First-principles data

Within r2SCAN+rVV10, monoclinic Am(NO3)(SO4)·3H2O (P2_1/m) is found to have an electron mass (along b) of 45 m_e.

Gd3FeGaS7 (P63) was studied in r2SCAN, where its electron mass (along c) equals 1.9 m_e.

PbMn2Br6 (C2/m) was studied in r2SCAN+U+rVV10, where its electron mass (along c) equals 0.36 m_e, its electron mass (along b) equals 1.3 m_e and its electron mass (normal to the bc plane) equals 30 m_e.

rhombohedral Rb4ScNp3S8 (R-3m) was studied in r2SCAN+rVV10, where its electron mass (in the ab plane) equals 0.47 m_e and its electron mass (along c) equals 0.90 m_e.

orthorhombic Nd4GeO8 (Pnma) was studied in r2SCAN, where its electron mass (along c) equals 0.45 m_e, its electron mass (along b) equals 0.56 m_e and its electron mass (along a) equals 0.58 m_e.

Within r2SCAN+U, NiCo(PO4)2 (P21/m) is found to have an electron mass (along b) of 0.79 m_e and an electron mass (at 24° from [101]) of 8.9 m_e.

Within r2SCAN+U, CoGe2F6 (C2/c) is found to have an electron mass (at 4° from the normal to the ab plane) of 36 m_e.

Within r2SCAN+rVV10, Ba4Zr3S10 (I4/mmm) is found to have an electron mass (in the ab plane) of 0.20 m_e.